We ran r2SCAN+U on Mn23SbO48 (Cmmm) (remark: the magnetic order is undecided) and found that its magnetic moment per formula unit is 2.95 μB.

When the Sc-Cu-Ga compound Sc3CuGa2 (P-3m1) is calculated with r2SCAN+rVV10, the net magnetisation per formula unit is 0.00 μB.

We ran HISS on the sodium vanadium fluoride NaVF4 (P21/c) (remark: other calculations of this phase find no net moment) and found that its net moment is 2.00 μB/formula unit.

We ran r2SCAN+U on the magnesium molybdenum fluoride MgMoF6 (R-3) (remark: the magnetic order is undecided) and found that its net moment per formula unit is 2.0 μB.